## TaTcIrAl (space group F-43m)
MS1 results
conventional cell volume: 235.7 Å³
number of formula units Z: 4